Compound; Space group; Method; Result
CaIn2Se4; Cmcm, No. 63; HSE06; calculated band gap 0.84 eV
B5NPSb3; Cm, No. 8; SevenNet-l3i5 (machine-learned potential); volume 14.9 Å^3/atom
RuPtAl2; Fm-3m, No. 225; r²SCAN; "modulus of rigidity (G) 115 GPa; Young modulus 294 GPa; transverse contraction ratio 0.28; mass density 10.7 g/cm^3; inverse volume compressibility 222 GPa; AU 0.07"
C12H16B2CaO6; P-1, No. 2; r²SCAN+rVV10; "mean Bader atomic volume of calcium 11.7 Å^3; mean Bader atomic volume of hydrogen 5.1 Å^3; mean Bader atomic volume of boron 1.5 Å^3; mean Bader atomic volume of carbon 11.9 Å^3; mean Bader atomic volume of oxygen 15.4 Å^3"
Mg5Pt6Ga; Immm, No. 71; r²SCAN; volume 15.3 Å^3/atom
Mg2Au2Zn; P4/mbm, No. 127; r²SCAN; "Zn quadrupolar coupling magnitude 24.0 MHz; highest ν_NQR(Zn) 7.19 MHz"
K3FeS3; P21/c, No. 14; r²SCAN+rVV10; "conduction-band density-of-states effective mass 16 m₀; effective conduction band density of states (300 K) 1.6e+21 cm⁻³; energy separation to the next conduction band of the same spin 0.00 eV; effective hole mass 20 m₀; hole density-of-states effective mass 14 m₀; VB effective density of states at 300 K 1.3e+21 cm⁻³"
Ta4As3; I-43d, No. 220; r²SCAN; net magnetic moment μ 0.00 Bohr magnetons per atom